Calculated properties

[r2SCAN+rVV10 with HSE06 band edges] KTbS2 in No. 166, Tb monovacancy (remark: further charges may be stable): emission width at 300 K (electron capture at charge -2) = 0.42 eV
[r2SCAN+rVV10 with HSE06 band edges] BaTe2F10 in No. 15, F monovacancy, on the 8f position with (x, y, z) = (0.17, 0.1, 0.46) (remark: further charges may be stable): emission width at 300 K (hole capture at charge -1) = 0.68 eV
[r2SCAN+rVV10 with HSE06 band edges] CuP2Se in No. 61, As-for-Se substitution: emission width at 300 K (electron capture at charge 0) = 0.20 eV
[r2SCAN+rVV10 with HSE06 band edges] rock salt BaS, O-for-S substitution: emission width at 300 K (electron capture at charge +1) = 0.44 eV